DFT results

With r2SCAN+rVV10, we obtain for CdAg₂SiTe₂Se₂ in Fmm2 (at T = 300 K) a median free path (heat carriers) of 4.3 nm, a median speed (heat carriers) of 1.2 km/s and a median lifetime (heat carriers) of 3.5 ps. Calculations on BaCuScTe2Se in Cmcm (at 300 K) with r2SCAN+rVV10 yield a median free path (heat carriers) of 26 nm, a median speed (heat carriers) of 2.0 km/s and a median lifetime (heat carriers) of 14 ps. With r2SCAN+U, we obtain for V₂Ti₃O₉ in C2/c (at T = 600 K) a median free path (heat carriers) of 16 nm, a median speed (heat carriers) of 4.2 km/s and a median lifetime (heat carriers) of 2.6 ps. With r²SCAN, we obtain for ScZnAgF₆ in P-31c (at T = 300 K) a median free path (heat carriers) of 4.4 nm, a median speed (heat carriers) of 1.7 km/s and a median lifetime (heat carriers) of 2.8 ps. With r2SCAN+U, we obtain for normal spinel manganese gallium oxide (at T = 600 K) a median free path (heat carriers) of 44 nm, a median speed (heat carriers) of 3.6 km/s and a median lifetime (heat carriers) of 10 ps. Calculations on Al₂CaSiN₄ in Pmn2₁ (at T = 600 K) with r²SCAN yield a median free path (heat carriers) of 61 nm, a median speed (heat carriers) of 5.0 km/s and a median lifetime (heat carriers) of 9.7 ps. With r2SCAN+U, we obtain for nickel gallium oxide (NiGa₂O₄) in P4₁22 (at T = 300 K) a median free path (heat carriers) of 340 nm, a median speed (heat carriers) of 4.1 km/s and a median lifetime (heat carriers) of 57 ps. With r²SCAN, we obtain for half-Heusler YAuSn in F-43m (at 600 K) a median free path (heat carriers) of 37 nm, a median speed (heat carriers) of 2.1 km/s and a median lifetime (heat carriers) of 15 ps. With r2SCAN+rVV10, we obtain for LaPS4 in I41/acd (at 300 K) a median free path (heat carriers) of 79 nm, a median speed (heat carriers) of 2.2 km/s and a median lifetime (heat carriers) of 35 ps. With r2SCAN+rVV10, we obtain for NiMnS4 in C2/m (at 300 K) a median free path (heat carriers) of 78 nm, a median speed (heat carriers) of 3.2 km/s and a median lifetime (heat carriers) of 20 ps. With r²SCAN, we obtain for xenotime-type scandium orthophosphate (at T = 600 K) a median free path (heat carriers) of 12 nm, a median speed (heat carriers) of 4.4 km/s and a median lifetime (heat carriers) of 2.2 ps. Calculations on MnFeSiO4 in Pnma (at 300 K) with r2SCAN+U yield a median free path (heat carriers) of 16 nm, a median speed (heat carriers) of 3.3 km/s and a median lifetime (heat carriers) of 4.1 ps. Calculations on ordered Ga₀.₇₅Al₀.₂₅P in P-43m (at T = 600 K) with r²SCAN yield a median free path (heat carriers) of 350 nm, a median speed (heat carriers) of 3.4 km/s and a median lifetime (heat carriers) of 100 ps. Calculations on MgScO₄B in Pnma (at T = 300 K) with r²SCAN yield a median free path (heat carriers) of 23 nm, a median speed (heat carriers) of 4.0 km/s and a median lifetime (heat carriers) of 4.7 ps. With r²SCAN, we obtain for MgZrRhAl in F-43m (at 300 K) a median free path (heat carriers) of 31 nm, a median speed (heat carriers) of 2.9 km/s and a median lifetime (heat carriers) of 10 ps.